{"compound": "Cs2SnSe3", "space_group": "C2/m, #12", "method": "r2SCAN+rVV10", "occupation n_5p per Cs atom": 6.0, "mean energy of the filled cesium 5p states measured from the valence band edge [eV]": -7.60, "occupation n_5s per Sn atom": 1.2, "mean energy of the filled tin 5s states measured from the valence band edge [eV]": -7.47, "occupation n_5p per Sn atom": 2.1, "occupation n_4p per Se atom": 4.8}
{"compound": "Cr5Te4Se4", "space_group": "C2/m", "method": "r²SCAN", "occupation n_3d per Cr atom": 4.8, "E_F-referenced center of mass of the occupied Cr 3d partial DOS [eV]": -2.01, "occupation n_5s per Te atom": 1.8, "E_F-referenced center of mass of the occupied Te 5s partial DOS [eV]": -11.04, "occupation n_5p per Te atom": 4.3, "E_F-referenced center of mass of the occupied Te 5p partial DOS [eV]": -2.59}
{"compound": "Ir2SnGe", "space_group": "Pmmn, #59", "method": "r²SCAN", "occupation n_4s per Ge atom": 1.4, "E_F-referenced center of mass of the occupied Ge 4s partial DOS [eV]": -9.79, "occupation n_4p per Ge atom": 2.6, "E_F-referenced center of mass of the occupied Ge 4p partial DOS [eV]": -4.64}
{"compound": "K2Sm2PaSe6", "space_group": "C2/m", "method": "r2SCAN+rVV10", "occupation n_3p per K atom": 6.0, "mean energy of the filled potassium 3p states measured from the valence band edge [eV]": -14.61, "occupation n_5d per Sm atom": 1.8, "occupation n_6d per Pa atom": 2.4, "occupation n_5f per Pa atom": 1.8, "mean energy of the filled protactinium 5f states measured from the valence band edge [eV]": -1.05}
{"compound": "La2PdPtO6", "space_group": "C2/m, #12", "method": "r²SCAN", "occupation n_5d per Pt atom": 7.6, "mean energy of the filled platinum 5d states measured from the valence band edge [eV]": -3.94, "occupation n_2p per O atom": 4.8, "mean energy of the filled oxygen 2p states measured from the valence band edge [eV]": -3.51}
{"compound": "AgAu14Ga", "space_group": "Amm2, #38", "method": "r²SCAN", "occupation n_4d per Ag atom": 9.8, "E_F-referenced center of mass of the occupied Ag 4d partial DOS [eV]": -4.89, "occupation n_5d per Au atom": 9.8, "E_F-referenced center of mass of the occupied Au 5d partial DOS [eV]": -4.36, "occupation n_4s per Ga atom": 1.5, "E_F-referenced center of mass of the occupied Ga 4s partial DOS [eV]": -6.41}
{"compound": "Ti2TaSb", "space_group": "Ama2, #40", "method": "r²SCAN", "occupation n_5p per Sb atom": 3.7, "E_F-referenced center of mass of the occupied Sb 5p partial DOS [eV]": -4.36}
{"compound": "CuAg2Au8", "space_group": "C2/m", "method": "r²SCAN", "occupation n_3d per Cu atom": 9.8, "E_F-referenced center of mass of the occupied Cu 3d partial DOS [eV]": -2.28, "occupation n_4d per Ag atom": 9.9, "E_F-referenced center of mass of the occupied Ag 4d partial DOS [eV]": -4.62, "occupation n_5d per Au atom": 9.8, "E_F-referenced center of mass of the occupied Au 5d partial DOS [eV]": -4.37}